SrAg$_2$Ga (space group P6$_3$/mmc) | r2SCAN meta-GGA | T$_{vis}$ of a 10 nm film: 49 % | hyperbolic spectral bandwidth Δ(ħω): 0.05 eV | interband ε$_2$ averaged over 800–2500 nm: 19
Rb(NH$_3$)$_2$Se (space group C2/c) | r²SCAN+rVV10 | T$_{vis}$ of a 10 nm film: 97 % | hyperbolic spectral bandwidth Δ(ħω): 1.76 eV | interband ε$_2$ averaged over 800–2500 nm: 0.00
Ca5Au2Ga2 (space group Cmce) | r2SCAN meta-GGA | T$_{vis}$ of a 10 nm film: 34 % | hyperbolic spectral bandwidth Δ(ħω): 0.00 eV | interband ε$_2$ averaged over 800–2500 nm: 30
BaCaPd$_2$P$_2$ (space group P$\bar{3}$m1) | r2SCAN meta-GGA | T$_{vis}$ of a 10 nm film: 55 % | hyperbolic spectral bandwidth Δ(ħω): 0.79 eV | interband ε$_2$ averaged over 800–2500 nm: 11
Sr$_2$TaNb$_4$O$_9$ (space group P4/mmm) | r2SCAN meta-GGA | T$_{vis}$ of a 10 nm film: 48 % | hyperbolic spectral bandwidth Δ(ħω): 0.49 eV | interband ε$_2$ averaged over 800–2500 nm: 7.4
CuNiO$_2$ (space group P6$_3$/mmc) | r²SCAN+U | T$_{vis}$ of a 10 nm film: 74 % | hyperbolic spectral bandwidth Δ(ħω): 0.00 eV | interband ε$_2$ averaged over 800–2500 nm: 6.5
NiCu (space group I41/amd) | r2SCAN meta-GGA | T$_{vis}$ of a 10 nm film: 25 % | hyperbolic spectral bandwidth Δ(ħω): 0.00 eV | interband ε$_2$ averaged over 800–2500 nm: 35
CuMg$_2$GeSe$_4$ (space group I$\bar{4}$2m) | r²SCAN+rVV10 | T$_{vis}$ of a 10 nm film: 65 % | hyperbolic spectral bandwidth Δ(ħω): 0.34 eV | interband ε$_2$ averaged over 800–2500 nm: 2.3